formula	space group	method	remark	result
arsenic monosulfide	C2/m, monoclinic	rVV10	-	unit-cell volume (8 atoms) 194.5 Å³
BaMn2Bi2	I4/mmm	r2SCAN+rVV10	-	unit-cell volume (10 atoms) 293.0 Å³
L21 Ru2TiSn	-	r2SCAN+rVV10	-	unit-cell volume (16 atoms) 242.2 Å³
CaPtO3	Cmcm	PBE0	-	unit-cell volume 226.8 Å³; number of atoms in the cell 20
TiNbSe2Te2	Pm, monoclinic	DFT (PBE)	-	unit-cell volume (6 atoms) 160.6 Å³
C10H12N2O8S2	P-1	r2SCAN+D3(BJ)	-	unit-cell volume (Z = 1) 344.2 Å³; volume per atom 10.12 Å³
Au5Al	P4/mmm	PET-OMat-S (machine-learned potential)	doubtful: it relaxed to a cell whose proportions differ from the given one's by over 8%	unit-cell volume (Z = 1) 105.7 Å³; volume per atom 17.62 Å³
Cu2SiO3	Cmc21, orthorhombic	DFT (PBEsol)	-	unit-cell volume (24 atoms) 282.8 Å³